stannite Cu2ZnSiTe4 [I-42m] / r²SCAN+rVV10 / highest mode slope 6.7 cm-1/GPa / highest mode Gruneisen parameter 1.15 / least Gruneisen parameter of modes from 50 cm-1 -1.5 / bulk modulus 60 GPa
cubic Ba2O6TiZr [Fm-3m, no. 225], under uniaxial strain of +0.75% in the [111] direction / DFT (r2SCAN) (remark: without LO-TO splitting) / highest zone-center phonon frequency 775 cm⁻¹
Fm-3m PbS(100) on P63mc InN(11-20) / r²SCAN+rVV10 / work of separation 1.64 J/m² / shortest distance across 2.38 Å / interface dipole -0.18 eV
tetragonal LaSi2Zn2 [P4/mmm, no. 123] / DFT (r2SCAN) / unscreened plasma energy of free electrons 5.14 eV / least unscreened plasma energy over polarisations 4.97 eV / lowest plasmon 14.39 eV / plasmonic quality −ε1/ε2 at 633 nm 0.03 / sunlight absorbed by an opaque piece 40 % / daylight through a 10 nm film 19 %
pyrite-type NiS2 / DFT (r2SCAN) / specific heat at 300 K 0.543 J/(g K)
gamma′-AlNi3 / r²SCAN+rVV10 / lattice constant a 3.516 Å [measured: a = 3.57 Å (γ')]
orthorhombic FNbO2 [Imma, no. 74] / DFT (PBEsol) / lowest optical phonon at the zone centre (negative if imaginary) -125.8 cm⁻¹ / mean electronic relative permittivity 5.150 / long-wavelength refractive index (mean over directions) 2.269
monoclinic ScSe2 [C2/m, no. 12], antimony replacing selenium, 4i position, fractional coordinates 0.46, 0, 0.79 / r²SCAN with HSE06 band edges (remark: further charges may be stable) / transition level above valence band (+3/+1) 0.21 eV / transition level below conduction band (+3/+1) 0.69 eV / transition level above valence band (+1/-1) 0.40 eV / transition level below conduction band (+1/-1) 0.50 eV
tetragonal NiTi [I4/mmm, no. 139] / DFT (r2SCAN) / log moment slope with log volume 6.54 / hydrostatic bulk modulus 156 GPa [measured: NiTi (phase not stated): bulk modulus = 140 GPa]
hexagonal ruthenium (10-10) covered by hexagonal lanthanum (0001), lattice match 4 / r²SCAN+rVV10 / work of separation 4.05 J/m² / shortest distance across 2.45 Å / contact potential -1.53 eV
In2GaAlP4 [Pm], -1% uniaxial strain along [010] / DFT (r2SCAN) / lowest optical phonon at the zone centre (negative if imaginary) 56.31 cm⁻¹
tetragonal AuIrSn4 [P4/mmm, no. 123] / DFT (r2SCAN) / computed band gap 0.00 eV
copper (111)/aluminium diboride-structured scandium diboride (10−11) / r²SCAN+rVV10 / work of separation 3.08 J/m² / work of adhesion (at most twice the metal's surface energy) 3.08 J/m² / contact angle 49 degrees / spacing 1.87 Å
orthorhombic HILi [Immm, no. 71] / r²SCAN+rVV10 shifted to the HSE06 gap / refractive index at long wavelengths 1.71 / electronic permittivity 2.92 / refractive index at 589 nm 1.74 / birefringence at long wavelengths 0.026 / birefringence at 589 nm 0.027 / Abbe number 30
orthorhombic BiEuPd6 [Cmmm, no. 65] / DFT (PBEsol) / formation energy -0.42 eV per atom
chalcopyrite ZnSnAs2 [I-42d], -2.4% uniaxial strain along [001] / PET-OMat-S+D3(BJ) (machine-learned potential) / lowest optical phonon at the zone centre (negative if imaginary) 49.99 cm⁻¹